Computed values

CoGa2Se4 [I-4], (001) surface, ending in half a plane of Ga over 2 Se by DFT (r2SCAN) => calculated gap at face 0.66 eV
paracostibite (CoSbS), (100) surface plane, top layer SbS, then Co by DFT (r2SCAN) => calculated gap at face 0.13 eV
ZnNiO2 (10-14) [R-3m, rhombohedral], top layer ZnNiO2, then ZnNiO2 by r²SCAN+U => calculated gap at face 2.08 eV
HgCN2 (001) [P21/c, monoclinic], top layer N, then N and C by r²SCAN+rVV10 => calculated gap at face 2.20 eV
magnetoplumbite-type SrGa12O19 (10-10), top layer Sr (out of SrGa6O2), then O, a half-occupied layer of O, Ga6O2 (out of SrGa6O2) and 2 O by DFT (r2SCAN) => calculated gap at face 0.75 eV
β-NiC2O4 (010), top layer 2 O, then C by r²SCAN+U => calculated gap at face 3.45 eV
Si2ON2 (110) [Cmc21, orthorhombic], top layer SiN, then O by DFT (r2SCAN) => calculated gap at face 4.36 eV
TlSmSe2 (10-110) [R-3m, rhombohedral], top layer Se, then TlSm by r²SCAN+rVV10 (remark: 4f levels left out) => calculated gap at face 1.35 eV